DFT results

HfTi3N4 (Cmmm) / GGA-PBEsol / unit cell volume 158.0 Å³ / number of formula units Z 2 / volume per atom 9.872 Å³